DFT results

Crystal; Space group; Functional; Remark; Result
WZ aluminium arsenide; -; LDA; -; "unit cell volume (Z = 2) 89.49 Å³; volume per atom 22.37 Å³"
InAl₂Co₆Zr₃; Immm; HSE06; doubtful; "unit cell volume 374.2 Å³; number of formula units Z 2"
SnNi₃; P6₃/mmc; HSEsol+SOC; -; unit cell volume (8 atoms) 96.73 Å³
Ga₂RhSc₈; C2/m; r²SCAN; -; "unit cell volume 463.8 Å³; number of atoms in the cell 22"
GaSb; I-4m2; PBE; -; unit cell volume (Z = 2) 120.1 Å³
rock-salt zirconium(III) nitride; Fm3̄m; SCAN; -; "unit cell volume 96.38 Å³; number of formula units Z 4"
Fe₂SmC₂; I4/mmm; optPBE-vdW; -; unit cell volume (Z = 2) 121.7 Å³
CaNF; C2/m; r²SCAN; -; "unit cell volume 163.1 Å³; number of formula units Z 4; volume per atom 13.59 Å³"
orthorhombic silicon(IV) selenide; -; PBEsol; -; unit cell volume (Z = 4) 343.4 Å³
Cd₂MgS₃; Pmn2₁; PBEsol; -; unit cell volume (Z = 2) 286.7 Å³
L10 AuCu; P4/mmm; PET-OMat-S (machine-learned potential); -; "unit cell volume 29.77 Å³; number of formula units Z 1"
MgPb₂F₆; P3̄m1; r2SCAN+rVV10; -; "unit cell volume 115.6 Å³; number of atoms in the cell 9; volume per atom 12.84 Å³"
SiGe3S4; Cm; r2SCAN+D3(BJ); -; "unit cell volume 375.6 Å³; number of atoms in the cell 16; volume per atom 23.48 Å³"
GaInAsP; Pmm2; PET-OMAD-S (machine-learned potential); -; "unit cell volume 95.99 Å³; number of formula units Z 1"
Pd₄CuAuPt₂; I4/mmm; r²SCAN; -; unit cell volume (16 atoms) 240.1 Å³
TiSe5; P21/m; r2SCAN+D4; -; unit cell volume (Z = 2) 344.5 Å³